compound; symmetry; system; theory; result
AgTi2(PO4)3; R-3c; (11-20) surface, ending in 4 O over P and 2 P, from the bulk band edges; r2SCAN; surface ionization energy 8.95 eV
Al6Ba2O11(001) surface; Pnnm; terminated by AlO2 (out of AlO4), with Ba4Al2O6 beneath, from the bulk band edges; r2SCAN; surface ionization energy 5.34 eV
La2O2Te(103) surface; I4/mmm; O-terminated, with La2Te beneath, from the bulk band edges; HSE06; surface ionization energy 4.41 eV
ordered Mg0.5Hg0.5Te(110) surface; I-42d; 13.7 Å slab; r2SCAN; surface ionization energy 5.61 eV
TaSnInO6(110) surface; P42nm; -; r2SCAN; surface ionization energy 6.80 eV
PbS2; -; (010)-oriented film, approx. thickness 10 Å, Mn instead of the outermost Pb; HSE06; ionization energy 5.09 eV
Bi3ScO6; R-3; (11-20) surface, ending in Bi over O, from the bulk band edges; r2SCAN; surface ionization energy 4.85 eV
AlScTeO6(0001) surface; P-31c; terminated by half a layer of Sc, with 3 O beneath, from the bulk band edges; r2SCAN; surface ionization energy 8.92 eV